Calculated properties

With DFT (r2SCAN), we obtain for Ba2Zr7O16 (barium zirconium oxide) (R-3, No. 148) a sum of the elastic compliance constants s11 and s12 at 0 K of 3.12 1/TPa, an elastic compliance S13 at 0 K of -1.14 1/TPa and an elastic compliance S33 at 0 K of 3.81 1/TPa.
Calculations on Cd3BeS4 (cadmium beryllium sulfide) (I-42m, No. 121) with DFT (r2SCAN) yield a sum of the elastic compliance constants s11 and s12 at 0 K of 14.5 1/TPa, an elastic compliance S13 at 0 K of -9.72 1/TPa and an elastic compliance S33 at 0 K of 24.8 1/TPa.